Computed values

compound, symmetry, method, result
Ir5WTa4, #123, r2SCAN, cell volume V 156.2 Å³; number of atoms in the cell 10
Ga2AlP2As, #44, PET-MAD-S 1.6 (machine-learned potential), cell volume V 253.7 Å³; number of atoms in the cell 12
body-centered tetragonal In, -, PBEsol, cell volume V 51.14 Å³; number of atoms in the cell 2
Pd2BaCTe, #99, PET-MAD-S 1.6 (machine-learned potential), cell volume V 106.8 Å³; number of atoms in the cell 5; volume per atom 21.36 Å³
Y2O2Se, #164, PBEsol, cell volume V (5 atoms) 84.31 Å³
AlSb, #216, PET-OMAD-S (machine-learned potential), cell volume V (Z = 4) 233.2 Å³; volume per atom 29.15 Å³
MnCrF4, I4/mcm, r2SCAN, cell volume V (Z = 4) 281.8 Å³
Zn2HgPAs, #99, PBE, cell volume V 112.0 Å³; number of formula units Z 1; volume per atom 22.40 Å³
La2Pd4Sn3Si, P-4m2, r2SCAN, cell volume V 217.4 Å³; number of formula units Z 1; volume per atom 21.74 Å³
Al2ZnSeS3, #8, PET-OMat-S (machine-learned potential), cell volume V 306.4 Å³; number of formula units Z 2
MnFe2Ga, P4/mmm, LDA, cell volume V (Z = 1) 44.27 Å³
cubic SrF2, #225, r2SCAN, cell volume V 193.9 Å³; number of atoms in the cell 12
Ba2Si, #62, r2SCAN, cell volume V (12 atoms) 463.5 Å³; volume per atom 38.63 Å³
CaB2O4, #60, r2SCAN, cell volume V 307.2 Å³; number of formula units Z 4
Mn6RuPdN2, P4/mmm, SevenNet-0 (machine-learned potential), cell volume V 112.7 Å³; number of atoms in the cell 10
Ba2Ag2WTe5, P1, r2SCAN, cell volume V 1988 Å³; number of formula units Z 6
Fe4Co, C2/m, CHGNet 0.3.0 (machine-learned potential), cell volume V 109.6 Å³; number of atoms in the cell 10
ZrHf2GeO8, #21, r2SCAN, cell volume V (Z = 2) 315.6 Å³; volume per atom 13.15 Å³
Zn2Ba, #191, r2SCAN, cell volume V 84.50 Å³; number of atoms in the cell 3; volume per atom 28.17 Å³
SnPbF4, #166, r2SCAN, "cell volume V (hexagonal axes, Z = 3) 303.7 Å³"
RbSnInBr2Cl4, C2, HISS, cell volume V (Z = 2) 641.1 Å³
NiNa3O3, #12, r2SCAN, cell volume V (28 atoms) 368.5 Å³
TiZrO4, #26, PBEsol, cell volume V 221.6 Å³; number of atoms in the cell 12
PaO4B, #12, r²SCAN+rVV10, cell volume V (24 atoms) 345.4 Å³
CaLiF3, #161, r2SCAN, cell volume V (hexagonal axes) 342.9 Å³; number of formula units Z 6
AgBa2O2F, #166, HSE06, "cell volume V (hexagonal axes, 18 atoms) 411.2 Å³"
RuMn2Ti3, #123, PBEsol, cell volume V (6 atoms) 79.38 Å³
Cu2MgSiSe4, #121, HISS, cell volume V 352.6 Å³; number of formula units Z 2
SnGeS2, R-3m, PET-MAD-S 1.6 (machine-learned potential), "cell volume V (hexagonal axes, 12 atoms) 267.4 Å³"
MoHf3C4, #139, PET-MAD-S 1.6 (machine-learned potential), cell volume V (Z = 2) 188.4 Å³
NbTaW2C4, #47, HSE06, cell volume V (8 atoms) 84.83 Å³
Ag2BeGeS4, #82, PBEsol, cell volume V (Z = 2) 307.0 Å³